Calculations on La3Co2Ni4 (space group #12) with r2SCAN meta-GGA yield an energy above hull of 80 meV/atom, a cohesive energy of 4.56 eV/atom, a states at Fermi level of 0.49 per eV per atom, an unenhanced Sommerfeld coefficient of 10.44 mJ/(mol K²) and a density of 7.30 g/cm³.

Calculations on Nb3Zn3C (space group Fd-3m) with r2SCAN meta-GGA yield an energy above hull of 0.0 meV/atom, a cohesive energy of 4.89 eV/atom, a states at Fermi level of 0.33 per eV per atom, an unenhanced Sommerfeld coefficient of 5.53 mJ/(mol K²) and a density of 8.04 g/cm³.

Calculations on Ga7Al5 (space group #12) with r2SCAN meta-GGA yield an energy above hull of 113 meV/atom, a cohesive energy of 3.04 eV/atom, a states at Fermi level of 0.37 per eV per atom, an unenhanced Sommerfeld coefficient of 10.4 mJ/(mol K²) and a density of 5.12 g/cm³.

Calculations on Mg3AgZn8 (space group P3m1) with r2SCAN meta-GGA yield an energy above hull of 0.0 meV/atom, a cohesive energy of 1.78 eV/atom, a states at Fermi level of 0.25 per eV per atom, an unenhanced Sommerfeld coefficient of 7.0 mJ/(mol K²) and a density of 6.20 g/cm³.

With r²SCAN+rVV10, we obtain for RbHgSnTe3 (space group Cmcm) an energy above hull of 50 meV/atom, a cohesive energy of 2.59 eV/atom, a states at Fermi level of 0.40 per eV per atom, an unenhanced Sommerfeld coefficient of 5.64 mJ/(mol K²), a density of 6.35 g/cm³ and a formation energy with spin-orbit coupling of -0.498 eV/atom.

Calculations on TiSe (titanium monoselenide) (space group #194) (uniaxial [0001] strain of -1%) with PBEsol+DMFT yield an electronic heat capacity coefficient γ of 4.282 mJ/(mol K²).

Calculations on TiMoS2Se2 (space group #156) with PBEsol+DMFT yield an electronic heat capacity coefficient γ of 2.538 mJ/(mol K²).

With r2SCAN meta-GGA, we obtain for Y3Ag2Zn4 (space group #12) an energy above hull of 33 meV/atom, a cohesive energy of 3.04 eV/atom, a states at Fermi level of 0.70 per eV per atom, an unenhanced Sommerfeld coefficient of 14.94 mJ/(mol K²) and a density of 6.63 g/cm³.

Calculations on WO3 (tungsten trioxide) (space group #197) with r²SCAN, harmonic yield a ratio of the lowest phonon gap's upper edge to its lower (1 if there is no gap) by r2SCAN of 1.47, a zero-point energy by r2SCAN of 75.2 meV per atom and a vibrational entropy at 298 K by r2SCAN of 75.2 J/(mol K). In the lab, WO3 (P21/c) shows a standard entropy of 75.9 J/(mol K) (298 K).

Calculations on La2Zn3In3 (space group Pmmm) with r2SCAN meta-GGA yield an energy above hull of 200 meV/atom, a cohesive energy of 2.78 eV/atom, a states at Fermi level of 0.51 per eV per atom, an unenhanced Sommerfeld coefficient of 9.68 mJ/(mol K²) and a density of 6.92 g/cm³.

Calculations on LaMgRu (space group C2/m) with r2SCAN meta-GGA yield an energy above hull of 42 meV/atom, a cohesive energy of 4.18 eV/atom, a states at Fermi level of 0.45 per eV per atom, an unenhanced Sommerfeld coefficient of 3.18 mJ/(mol K²) and a density of 6.31 g/cm³.

With r2SCAN meta-GGA, we obtain for Hf7Ni3 (space group P63mc) an energy above hull of 18 meV/atom, a cohesive energy of 6.13 eV/atom, a states at Fermi level of 0.97 per eV per atom, an unenhanced Sommerfeld coefficient of 22.8 mJ/(mol K²), a density of 12.52 g/cm³ and a formation energy with spin-orbit coupling of -0.290 eV/atom.

With r2SCAN meta-GGA, we obtain for TaNi5Cu2 (space group I4/mmm) an energy above hull of 22 meV/atom, a cohesive energy of 5.02 eV/atom, a states at Fermi level of 0.49 per eV per atom, an unenhanced Sommerfeld coefficient of 9.28 mJ/(mol K²), a density of 10.89 g/cm³ and a formation energy with spin-orbit coupling of -0.152 eV/atom.

With r2SCAN meta-GGA, we obtain for CaAgInF6 (space group #102) an isochoric heat capacity (50 K) of 58.5 J/(mol K), an isochoric heat capacity (100 K) of 115.2 J/(mol K), an isochoric heat capacity (200 K) of 174.6 J/(mol K), an isochoric heat capacity (298 K) of 198.0 J/(mol K), an isochoric heat capacity (600 K) of 216.9 J/(mol K) and an isochoric heat capacity (1000 K) of 221.4 J/(mol K).

With PBEsol+DMFT, we obtain for HfRhPtIn (space group #119) an electronic heat capacity coefficient γ of 2.016 mJ/(mol K²).

With r2SCAN meta-GGA, we obtain for ScV6Sn6 (space group #191) an energy above hull of 0.0 meV/atom, a cohesive energy of 4.21 eV/atom, a states at Fermi level of 0.30 per eV per atom, an unenhanced Sommerfeld coefficient of 9.2 mJ/(mol K²), a density of 7.50 g/cm³ and a formation energy with spin-orbit coupling of -0.236 eV/atom.